Simulation summary

Task: estimate the DD-RSH-CAM result for interstitial C in h-BN [P63/mmc].
Answer: zero-phonon transition energy for electron capture by the q = 0 defect 3.78 eV, average phonon energy for electron capture in charge state 0 127 meV, E_em (radiative e⁻ capture, initial charge 0) 3.06 eV and PL FWHM (300 K, electron capture, initial charge 0) 0.71 eV

Task: estimate the r²SCAN result for Ca2BN2F [Pnma].
Answer: 11 component of the elastic stiffness tensor in Voigt notation 126 GPa, 12 component of the elastic stiffness tensor in Voigt notation 54.7 GPa, 13 component of the elastic stiffness tensor in Voigt notation 80.3 GPa, 22 component of the elastic stiffness tensor in Voigt notation 144 GPa, 23 component of the elastic stiffness tensor in Voigt notation 42.9 GPa and 33 component of the elastic stiffness tensor in Voigt notation 134 GPa

Q: What does r²SCAN+U+rVV10 give for Cl6Mn2V [C2/m]?
A: The principal component of the electric field gradient at the manganese site is 0.75 ×10²¹ V/m², the η of the EFG at Mn is 0.09, the size of the Mn NMR quadrupolar coupling C_Q is 6.00 MHz, the highest ν_NQR(Mn) is 1.80 MHz, the principal component of the electric field gradient at the vanadium site is 0.41 ×10²¹ V/m² and the η of the EFG at V is 0.06.

Task: estimate the r²SCAN result for Sr2TmTaO6 [P21/c] (at 600 K).
Answer: median MFP of heat-carrying phonons 8.5 nm, median group velocity of heat-carrying phonons 2.7 km/s and median heat-carrier lifetime 3.2 ps

Task: estimate the r²SCAN result for BaAuGe2 [Cmcm].
Answer: E_f -0.58 eV/atom

Task: estimate the r²SCAN result for O10Re2Y3 [C2/m].
Answer: shortest Re–O distance 1.86 Å and shortest Y–O distance 2.25 Å

Q: What does r²SCAN+rVV10 give for CrMn4Te8 [C2/m]?
A: The 11 component of the elastic stiffness tensor in Voigt notation is 56.7 GPa, the 12 component of the elastic stiffness tensor in Voigt notation is 32.4 GPa, the 13 component of the elastic stiffness tensor in Voigt notation is 31.9 GPa, the 22 component of the elastic stiffness tensor in Voigt notation is 83.4 GPa, the 23 component of the elastic stiffness tensor in Voigt notation is 29.3 GPa and the 33 component of the elastic stiffness tensor in Voigt notation is 79.1 GPa.

Task: estimate the GGA-PBEsol result for OPdRb2Se [Imm2].
Answer: minimum optical phonon frequency ω_min at the Γ point (imaginary modes negative) 49.78 cm-1